Computed values

compound; symmetry; case; method; remark; result
TlLuBeF6; P21/m; -; r2SCAN; -; "distance to the convex hull 0.0 meV per atom; atomisation energy per atom 5.31 eV/atom; ρ_calc 6.90 g/cm3; formation energy with SOC -3.565 eV/atom"
Sr4RhZn3; Pmm2; -; r2SCAN; -; "ε2 at 3 eV excluding the intraband (Drude) term 6.6; ε2 at 5 eV excluding the intraband (Drude) term 2.9"
C₂₀H₃₂Ag₂N₆O₆P₂; P1̄, triclinic; -; r2SCAN+rVV10 shifted to the HSE06 gap; -; "absorption threshold for vertical transitions at α = 1 μm⁻¹ 3.82 eV; calculated energy difference ΔE (absorption onset minus band gap) 0.24 eV; absorption threshold for vertical transitions at α = 10 μm⁻¹ 4.54 eV; direct absorption coefficient at 589 nm 0.00 per μm; ideal solar cell efficiency η (thickness L = 0.5 μm, direct absorption) 0.4 %"
CeCoCd; Cmcm, orthorhombic; -; r2SCAN; -; "volume-normalised absorption cross-section of a small spherical particle in water over 400–700 nm 11 μm²/μm³; volume-normalised absorption cross-section of a small spherical particle in water over 700–1350 nm 3.3 μm²/μm³"
scheelite ErCrO₄; -; -; r2SCAN+U shifted to the HSE06 gap; -; "refractive index in the long-wavelength limit 2.22; optical dielectric constant 4.94; real part of the complex refractive index at 589 nm 2.33; Δn (long-wavelength limit) 0.113; Δn at 589 nm 0.134; absorption threshold for vertical transitions at α = 1 μm⁻¹ 2.63 eV"
Ag2CdO4; I41/a; interstitial H; DD-RSH-CAM; further charges may be stable; "(0/+) defect level above the top of the valence band 1.81 eV; (0/+) defect level below the bottom of the conduction band 0.76 eV"
Au3Sn2; Fdd2; -; r2SCAN; -; cell volume per atom 21.1 Å³ per atom
ZnGa2GeN4; I-42m; -; r2SCAN; -; "powder d_eff 4.36 pm/V; largest second-harmonic generation d coefficient for all-parallel polarisations 5.96 pm/V; Miller's ratio 0.046 pm/V"
WPt2Se4Te2; C2/m; -; PBEsol; -; average DOS within approximately ±0.2 eV of the Fermi level 0.811 states/eV per atom
tetragonal BaTe₃(001) grown on chalcopyrite CaGeN₂(001); -; -; r2SCAN+rVV10; -; "work of separation W_sep 1.19 J m-2; shortest nearest-neighbour distance across the interface 2.08 Å; interface dipole barrier 0.91 eV"
GaTe; R3̄m, rhombohedral; -; r2SCAN+SOC; The undoped crystal's own electrons and holes change the coefficient by 10 μV/K or more up to 10¹⁸ per cm³ at 600 K and up to 10¹⁹ at 900 K, and the second set's often at heavier doping and lower temperature too. Those values, of which some even have their sign reversed, hang on the gap, and on giving electrons and holes the same relaxation time. r2SCAN usually makes a gap too narrow. HSE06 gives these bands a gap of 0.69 eV; "intrinsic conductivity normalised by the relaxation time τ at 300 K 0.0016 ×10¹⁸ per Ω m s; intrinsic conductivity normalised by the relaxation time τ at 600 K 0.14 ×10¹⁸ per Ω m s; intrinsic conductivity normalised by the relaxation time τ at 900 K 0.76 ×10¹⁸ per Ω m s"
Sc₂Se₃; C2/c, monoclinic; -; r2SCAN; -; "hole effective mass mh* at 3° from [001] 0.24 mₑ; hole effective mass along the b axis 0.57 mₑ; m* of holes at 3° from the normal to (100) 0.80 mₑ"